DFT results

Calculations on LaYPt4 (F-43m) with r²SCAN yield a states at the Fermi level per eV per atom of its element (La 5d) of 0.23, a states at the Fermi level per eV per atom of its element (La 4f) of 0.058, a states at the Fermi level per eV per atom of its element (Y 4d) of 0.30 and a states at the Fermi level per eV per atom of its element (Pt 5d) of 0.12.

With r²SCAN+rVV10, we obtain for BiAgCa (P-62m, #189) a states at the Fermi level per eV per atom of its element (Ca 3d) of 0.003, a states at the Fermi level per eV per atom of its element (Ag 4d) of 0.001, a states at the Fermi level per eV per atom of its element (Bi 6s) of 0.001 and a states at the Fermi level per eV per atom of its element (Bi 6p) of 0.009.